When Cr23C6 (space group No. 225) is calculated with r2SCAN+D4, the volume of the conventional unit cell (116 atoms) is 1201 Å³ and the volume per atom is 10.35 Å³.
We ran r2SCAN+D3 on neodymium phosphate (space group No. 14) and found that its volume of the conventional unit cell is 291.6 Å³ and its number of atoms in the cell is 24.
We ran DFT-PBEsol on LuV4Cu3O12 (space group No. 204) (remark: doubtful) and found that its volume of the conventional unit cell is 377.8 Å³ and its number of atoms in the cell is 40.
We ran DFT-HSE06 on chalcopyrite silver aluminium sulfide (remark: doubtful: two programs disagree under PBEsol) and found that its volume of the conventional unit cell is 341.7 Å³ and its number of formula units Z is 4.
When BaIr4Ge4 (space group I4/m) is calculated with DFT-r2SCAN, the volume of the conventional unit cell (18 atoms) is 344.0 Å³.
We ran optB88-vdW on HgSb2 (space group I4122) and found that its volume of the conventional unit cell (Z = 4) is 396.4 Å³ and its volume per atom is 33.03 Å³.
We ran r2SCAN+rVV10 on HfSCl (space group No. 59) and found that its volume of the conventional unit cell (6 atoms) is 129.8 Å³.
When Mn2Al5Cd7 (space group No. 5) is calculated with DFT-r2SCAN, the volume of the conventional unit cell (Z = 2) is 536.2 Å³.